Computed values

| Crystal | Symmetry | System | Method | Remark | Result |
|---|---|---|---|---|---|
| Au₂Ga₂GdZr | P6̄m2, no. 187 | - | r2SCAN | - | volume magnetization μ_0M 0.76 T; spin polarization at the Fermi level 45 % |
| CaFe₄Si₄Zr | P4/mmm, no. 123 | silicon-site aluminum (Al_Si) (5-fold site), 1 out of 16 | PBEsol+DMFT | - | maximum PM-phase persistent d-shell moment 0.699 μB; instantaneous d-shell moment (maximum over sites) 1.812 μB |
| CSe₂ (carbon diselenide) | R3̄c, no. 167 | - | rVV10 | - | E_f 0.67 eV per atom |
| Pt₃Ti₅ | P4̄m2, no. 115 | - | HSE06 | doubtful: it includes the strain energy of another functional's geometry | E_f -0.91 eV per atom |
| W3MoC4 | P-6m2 | - | r2SCAN | - | average volume per atom 10.4 Å³/atom |
| LaRhPdSnAs | P4/nmm | - | r2SCAN | - | La 5d orbital occupancy per atom 2.1; occupied La 5d band center relative to the Fermi level -2.54 eV; La 4f orbital occupancy per atom 0.2; occupied La 4f band center relative to the Fermi level -1.87 eV; Rh 4d orbital occupancy per atom 8.3; occupied Rh 4d band center relative to the Fermi level -2.87 eV |
| Cl₆PoRb₂ | Fm3̄m, no. 225 | - | r2SCAN+rVV10 | - | mean Bader charge on rubidium atoms 0.89 e; mean Bader charge on polonium atoms 1.99 e; mean Bader charge on chlorine atoms -0.63 e |
| InGa2N3 | Cc | - | r2SCAN | - | 46 component of the elastic stiffness tensor in Voigt notation -36.8 GPa |
| shirokshinite (K₀.₅Na₀.₅MgSi₂O₅F) | - | under uniaxial strain of -1.5% in the [100] direction | PBEsol | - | frequency of the lowest Γ-point optical mode (negative values denote imaginary frequencies) 65.90 cm^-1; mean clamped-ion dielectric constant 2.490; n_∞ (orientational average) 1.578 |
| Pb10O4(BO3)3I3 | Cc | - | r2SCAN | - | electron density-of-states effective mass 0.49 mₑ; conduction band effective density of states N_c at 300 K 8.7e+18 cm^-3; energy separation to the next conduction band 0.37 eV; hole mass 7.1 mₑ; density-of-states mass m_d* for holes 7.9 mₑ; valence band effective density of states N_v at 300 K 5.6e+20 cm^-3 |
| CLiSc₃ | Pm3̄m, no. 221 | (210) surface | r2SCAN | - | surface energy per unit area 1.30 J/m^2 |
| CLaMn | P4/nmm, no. 129 | - | r2SCAN+rVV10 | - | volume magnetization μ_0M 0.39 T; spin polarization at the Fermi level -28 % |
| monoclinic bismuth titanate | - | oxygen vacancy defect (Vac_O), 2a site, fractional coordinates 0.57, 0.46, 0.67, growth limit where the defect forms most readily | r2SCAN with HSE06 band edges | further charges may be stable | formation energy for E_F in the middle of the band gap 0.56 eV |
| H₅K₃O₁₄P₄ | C2/c, no. 15 | - | r2SCAN | - | O 2p orbital occupancy per atom 5.0; mean energy of the filled oxygen 2p states measured from the valence band edge -2.70 eV |
| Ag₄Pd₄Pt | I4/mmm, no. 139 | - | r2SCAN | - | average volume per atom 15.9 Å³/atom |
| Ba3Cd2Sb4 | C2/m | - | r2SCAN with spin–orbit coupling | The undoped crystal's own electrons and holes change the coefficient by 10 μV/K or more up to 10²⁰ per cm³ at 300 K, up to 10²⁰ at 600 K and up to 10²¹ at 900 K, and the second set's often at heavier doping and lower temperature too. Those values, of which some even have their sign reversed, hang on the overlap, and on giving electrons and holes the same relaxation time. r2SCAN can close a real gap. HSE06 gives these bands no gap | intrinsic conductivity normalised by the scattering time τ along the axis of highest σ at 300 K 25 ×10¹⁸ per Ω m s; intrinsic conductivity normalised by the scattering time τ along the axis of highest σ at 600 K 33 ×10¹⁸ per Ω m s; intrinsic conductivity normalised by the scattering time τ along the axis of highest σ at 900 K 40 ×10¹⁸ per Ω m s; σ_2/τ (undoped, 300 K) 24 ×10¹⁸ per Ω m s; σ_2/τ (undoped, 600 K) 28 ×10¹⁸ per Ω m s; σ_2/τ (undoped, 900 K) 31 ×10¹⁸ per Ω m s |